Task: estimate the r2SCAN+rVV10 result for AgCdSb (F-43m).
Answer: magnetic moment per formula unit 0.00 μB

Task: estimate the r2SCAN result for Cr$_3$Si (trichromium silicide) (#225) (remark: doubtful; another spin order may be lower).
Answer: magnetic moment 2.01 μB per formula unit

Task: estimate the r2SCAN result for SrO$_2$ (strontium dioxide) (#139).
Answer: total spin moment 0.00 μB/formula unit

Q: What does AM05 give for TiPd$_3$Zn$_2$ (#123)?
A: The total magnetic moment per formula unit is 0.20 μB.

Task: estimate the PBEsol result for Sc$_3$CoIrSn (#139).
Answer: total spin moment 0.28 μB/formula unit

Task: estimate the HSEsol result for Mg$_2$SeS (#166).
Answer: net moment 0.00 μB/formula unit

Q: What does r2SCAN give for Sr$_2$CoRuO$_6$ (#87)?
A: The total spin moment is 0.00 μB per formula unit.

Q: What does r2SCAN+U give for MnTiO4 (I-4m2)?
A: The net moment is 3.0 μB/formula unit.

Task: estimate the r2SCAN+D4 result for BiCu2AsS4 (Pmn21).
Answer: total magnetic moment 0.00 μB per formula unit

Task: estimate the r2SCAN+rVV10 result for Cs2RhBr6 (Fm-3m).
Answer: net magnetic moment 1.00 μB/formula unit

Q: What does r2SCAN+U give for MnPd2F6 (P21/c)?
A: The net moment per formula unit is 0.00 μB.

Q: What does r2SCAN+U+rVV10 give for Rb$_2$CrBrCl$_3$ (#41) (remark: the magnetic order is undecided)?
A: The total spin moment is 4.00 μB/formula unit.

Q: What does r2SCAN give for LaPdCuGa$_2$ (#129)?
A: The total magnetic moment is 0.00 μB per formula unit.

Task: estimate the r2SCAN result for α-zinc(II) sulfate.
Answer: net moment 0.00 μB/formula unit

Task: estimate the r2SCAN result for ScGa (#221).
Answer: net magnetic moment 0.00 μB/formula unit

Task: estimate the r2SCAN+U result for Sr$_2$TiTaO$_6$ (#2).
Answer: total spin moment 0.00 μB/formula unit

Task: estimate the PBE result for Ce$_2$IrIn$_8$ (#123).
Answer: total spin moment per formula unit 0.00 μB

Q: What does r2SCAN+D4 give for C14H6N6Se (P21)?
A: The total magnetic moment per formula unit is 0.00 μB.

Q: What does r2SCAN+rVV10 give for HfFeIrZn (#216) (remark: doubtful: the run may have ended in a false, metastable or unconverged electronic or spin state; another spin order may be lower)?
A: The net magnetic moment is 1.88 μB/formula unit.

Task: estimate the PBE+U result for K$_2$MgCoF$_6$ (#123).
Answer: total spin moment 0.00 μB/formula unit

Task: estimate the r2SCAN result for Cs2SiTe3 (C2/m).
Answer: total spin moment 0.00 μB/formula unit

Q: What does r2SCAN give for LaNiH4 (Cmcm)?
A: The total spin moment per formula unit is 0.00 μB.

Task: estimate the HSE06 result for Li$_6$O$_2$Te (#59).
Answer: net magnetic moment 0.00 μB/formula unit

Q: What does r2SCAN+rVV10 give for Li3ErI6 (C2) (remark: 4f moments left out)?
A: The total magnetic moment per formula unit is 0.00 μB.